{"formula": "monoclinic SnGe5N8", "sg": "#6", "xc": "PET-MAD-S 1.6 (machine-learned potential)", "unit cell volume [Å³]": 182.1, "number of formula units Z": 1}
{"formula": "HfZrGe2O8", "sg": "I-4", "xc": "MACE-MPA-0 (machine-learned potential)", "unit cell volume [Å³]": 257.2, "number of atoms in the cell": 24, "volume per atom [Å³]": 10.71}
{"formula": "tetragonal MgMo4Ir5", "sg": "#123", "xc": "r2SCAN", "unit cell volume (Z = 1) [Å³]": 147.9}
{"formula": "tetragonal KSr2NSe", "sg": "#123", "xc": "r2SCAN", "unit cell volume (Z = 1) [Å³]": 135.6}